DFT results

| Crystal | Symmetry | Case | Functional | Remark | Formation energy from the elements [eV atom⁻¹] |
|---|---|---|---|---|---|
| F3RbSr | R3c | - | r2SCAN | - | -3.65 |
| AlIn2N5Sc2 | C2/m | - | PBE | doubtful: it includes the strain energy of another functional's geometry | -0.97 |
| BeHf3Os3Si2 | P-62m | - | r2SCAN | - | -0.86 |
| AsH6LiO6 | P21 | - | r2SCAN+rVV10 | - | -1.33 |
| BiScInN3 | I4mm | - | PW91 | doubtful: it includes the strain energy of another functional's geometry | -0.36 |
| CaSn(BO3)2 | R-3 | - | HSE06 | - | -2.50 |
| F12Li3Ru2 | Cmm2 | - | r2SCAN+rVV10 | - | -2.46 |
| Cd2Cu2Mg3Zr5 | F-43m | ISPIN = 1 | r2SCAN | - | -0.07 |
| CaPtSi3 | Cmm2 | - | r2SCAN | - | -0.64 |
| CeF6Sr | P21/m | ISPIN = 1 | r2SCAN | - | -4.12 |
| WVN2 | P-6m2 | - | LDA | - | -1.17 |
| CsFe(OH)F3 | Pnma | - | r2SCAN | - | -2.33 |